First-principles data

Ba<sub>2</sub>BiRhO<sub>6</sub> (Fm-3m)
functional: r2SCAN
states at the Fermi level per eV per atom of its element (Ba 5d): 0.089
states at the Fermi level per eV per atom of its element (Bi 6s): 0.099
states at the Fermi level per eV per atom of its element (Bi 6p): 0.044
states at the Fermi level per eV per atom of its element (Rh 4d): 2.69
states at the Fermi level per eV per atom of its element (O 2p): 0.39

Al2CS (P-4m2), Fe on Al's site
functional: r²SCAN with HSE06 band edges
zero phonon line (hole capture at charge 0): 0.79 eV
relaxation energy (hole capture at charge 0): 0.28 eV
mean phonon energy (hole capture at charge 0): 56 meV
lower bound on the Huang Rhys factor (hole capture at charge 0): 4.9
classical barrier to nonradiative capture (hole capture at charge 0): 0.24 eV
emission peak if radiative (hole capture at charge 0): 0.52 eV